{"compound": "zinc-blende GaSb", "system": "vacancy–Be complex (v_Sb–Be_Ga)", "method": "HSE06", "remark": "v_Sb can rearrange into a lower defect", "binding energy E_b (energy released on pairing) for Be_Ga⁻¹ + v_Sb⁺¹ + 2 h⁺ ⇌ (Be_Ga–v_Sb)⁺² [eV]": 0.62, "binding energy E_b (energy released on pairing) for Be_Ga⁻¹ + v_Sb⁺¹ ⇌ (Be_Ga–v_Sb)⁰ [eV]": 0.40}
{"compound": "monoclinic ZrO2", "system": "Ga–Ga complex (Ga_Zr–Ga_Zr)", "method": "HSE06", "remark": "the host may rearrange around Ga_Zr(+2)", "binding energy E_b (energy released on pairing) for Fermi level at the host's own trapped hole's level [eV]": 0.82}
{"compound": "rhombohedral LaAlO3", "space_group": "R-3c", "system": "Ca on La's site next to a vacancy of La", "method": "HSE06", "remark": "the host may rearrange around Ca_La–v_La(0)", "binding energy E_b (energy released on pairing) for neutral defects [eV]": 1.25}
{"compound": "2H-MoS2", "system": "F–C complex (F_S–C_S)", "method": "r²SCAN", "binding energy E_b (energy released on pairing) for C_S⁰ + F_S⁰ ⇌ (C_S–F_S)⁰ [eV]": 0.82, "binding energy E_b (energy released on pairing) for C_S⁻¹ + F_S⁰ ⇌ (C_S–F_S)⁻¹ [eV]": 0.96}
{"compound": "β-Ga2O3", "space_group": "C2/m", "system": "Li on Ga's site next to interstitial H", "method": "HSE06", "binding energy E_b (energy released on pairing) for Fermi level in the middle of the gap [eV]": 1.42, "binding energy E_b (energy released on pairing) for Fermi level at the conduction band minimum [eV]": 1.42, "binding energy E_b (energy released on pairing) for neutral defects [eV]": 3.98}
{"compound": "bixbyite In2O3", "space_group": "Ia-3", "system": "Zr–Sn complex (Zr_In–Sn_In)", "method": "HSE06", "binding energy E_b (energy released on pairing) for Sn_In⁺¹ + Zr_In⁺¹ ⇌ (Sn_In–Zr_In)⁺² [eV]": -0.32}
{"compound": "ZrSiO4", "space_group": "I41/amd", "system": "Al on Si's site next to P on Si's site", "method": "HSE06", "binding energy E_b (energy released on pairing) for Al_Si⁰ + P_Si⁺¹ ⇌ (Al_Si–P_Si)⁺¹ [eV]": 0.05, "binding energy E_b (energy released on pairing) for Al_Si⁻¹ + P_Si⁺¹ ⇌ (Al_Si–P_Si)⁰ [eV]": 0.26, "binding energy E_b (energy released on pairing) for Al_Si⁻¹ + P_Si⁻¹ ⇌ (Al_Si–P_Si)⁻² [eV]": -0.17}
{"compound": "cubic Y2O3", "space_group": "Ia-3", "system": "H–Ge complex (H_i–Ge_Y)", "method": "PBE0", "remark": "some electrons of Ge_Y–H_i(-4) may be the host's own; some electrons of Ge_Y(-3) may be the host's own", "binding energy E_b (energy released on pairing) for Ge_Y⁻³ + H_i⁻¹ ⇌ (Ge_Y–H_i)⁻⁴ [eV]": -0.70}
{"compound": "ordered Hf0.5Zr0.5O2", "space_group": "Pc", "system": "Ta–Al complex (Ta_Hf–Al_Zr), compositionally ordered alloy", "method": "HSE06", "remark": "some electrons of Al_Zr–Ta_Hf(-5) may be the host's own; Al_Zr–Ta_Hf(-5) may not be converged; some electrons of Ta_Hf(-4) may be the host's own", "binding energy E_b (energy released on pairing) for Fermi level at the conduction band minimum [eV]": -0.23}
{"compound": "wurtzite BeO", "space_group": "P63mc", "system": "F on O's site next to interstitial H", "method": "r²SCAN", "binding energy E_b (energy released on pairing) for F_O⁺¹ + H_i⁺¹ ⇌ (F_O–H_i)⁺² [eV]": -0.72, "binding energy E_b (energy released on pairing) for F_O⁺¹ + H_i⁻¹ ⇌ (F_O–H_i)⁰ [eV]": 1.61, "binding energy E_b (energy released on pairing) for F_O⁻¹ + H_i⁻¹ ⇌ (F_O–H_i)⁻² [eV]": 0.18}
{"compound": "wurtzite GaN", "system": "S–Li complex (S_N–Li_Ga)", "method": "HSE06", "binding energy E_b (energy released on pairing) for Li_Ga⁰ + S_N⁺¹ ⇌ (Li_Ga–S_N)⁺¹ [eV]": 1.08, "binding energy E_b (energy released on pairing) for Li_Ga⁻¹ + S_N⁺¹ ⇌ (Li_Ga–S_N)⁰ [eV]": 1.32, "binding energy E_b (energy released on pairing) for Li_Ga⁻² + S_N⁺¹ ⇌ (Li_Ga–S_N)⁻¹ [eV]": 1.71}
{"compound": "4H-SiC", "system": "Ga–C complex (Ga_Si–C_Si)", "method": "HSE06", "binding energy E_b (energy released on pairing) for Fermi level at the valence band maximum [eV]": 0.29, "binding energy E_b (energy released on pairing) for Fermi level in the middle of the gap [eV]": 0.07, "binding energy E_b (energy released on pairing) for Fermi level at the conduction band minimum [eV]": 0.07, "binding energy E_b (energy released on pairing) for neutral defects [eV]": 0.29}
{"compound": "α-quartz SiO2", "space_group": "P3_221", "system": "Mg–F complex (Mg_Si–F_O)", "method": "HSE06", "remark": "the host may rearrange around F_O–Mg_Si(+1); the host may rearrange around Mg_Si(0)", "binding energy E_b (energy released on pairing) for F_O⁺¹ + Mg_Si⁰ ⇌ (F_O–Mg_Si)⁺¹ [eV]": 2.15}
{"compound": "diamond cubic Si", "space_group": "Fd-3m", "system": "Cl–Te complex (Cl_i–Te_Si)", "method": "HSE06", "binding energy E_b (energy released on pairing) for Fermi level at the valence band maximum [eV]": -0.57, "binding energy E_b (energy released on pairing) for Fermi level in the middle of the gap [eV]": 0.57, "binding energy E_b (energy released on pairing) for Fermi level at the conduction band minimum [eV]": 1.10, "binding energy E_b (energy released on pairing) for neutral defects [eV]": 1.10}
{"compound": "rutile TiO2", "space_group": "P42/mnm", "system": "Al on Ti's site next to Mg on Ti's site", "method": "r²SCAN", "remark": "sensitive to the host's soft mode", "binding energy E_b (energy released on pairing) for Al_Ti⁻¹ + Mg_Ti⁻² ⇌ (Al_Ti–Mg_Ti)⁻³ [eV]": 0.07}
{"compound": "beta-Si3N4", "space_group": "P6_3/m", "system": "O–H complex (O_i–H_i)", "method": "HSE06", "binding energy E_b (energy released on pairing) for Fermi level at the valence band maximum [eV]": 0.35, "binding energy E_b (energy released on pairing) for neutral defects [eV]": 3.14}